Task: estimate the r2SCAN+U result for FeGaO$_3$ (space group R3m).
Answer: cell volume (hexagonal axes, 15 atoms) 157.7 Å³ and volume per atom 10.51 Å³

Q: What does rev-vdW-DF2 give for K$_2$CdGeTe$_4$ (space group I$\bar{4}$)?
A: The cell volume (Z = 2) is 596.8 Å³.

Task: estimate the r2SCAN+rVV10 result for BiSbO$_4$ (space group P2$_1$/c).
Answer: cell volume (24 atoms) 337.4 Å³

Task: estimate the PET-OMat-S (machine-learned potential) result for NbRuMo2 (space group Fm-3m).
Answer: cell volume (Z = 4) 254.6 Å³ and volume per atom 15.91 Å³

Q: What does r2SCAN meta-GGA give for Sc$_5$Co (space group C2/m)?
A: The cell volume is 535.7 Å³ and the number of atoms in the cell is 24.

Task: estimate the r2SCAN meta-GGA result for Ru4Nb13O44 (space group I-4).
Answer: cell volume (122 atoms) 1643 Å³

Q: What does r2SCAN+SOC give for Hf$_3$TiTa$_4$Ge$_4$ (space group I4mm)?
A: The cell volume is 430.3 Å³, the number of atoms in the cell is 24 and the volume per atom is 17.93 Å³.

Q: What does r2SCAN+rVV10 give for KAuF2 (space group I4/mcm)?
A: The cell volume is 278.9 Å³ and the number of atoms in the cell is 16.

Q: What does r2SCAN+D3(BJ)-ATM give for CaAg3Si2 (space group Cmmm)?
A: The cell volume (Z = 2) is 220.6 Å³.

Task: estimate the SevenNet-l3i5 (machine-learned potential) result for NbZrC2 (space group P4/nmm).
Answer: cell volume 98.66 Å³ and number of formula units Z 2

Q: What does r2SCAN meta-GGA give for LiAlSi$_2$C$_3$ (space group Cmc2$_1$)?
A: The cell volume (Z = 4) is 279.2 Å³.

Q: What does r2SCAN+rVV10 give for CoHg$_8$As$_7$P$_8$ (space group P1)?
A: The cell volume is 557.0 Å³ and the number of atoms in the cell is 24.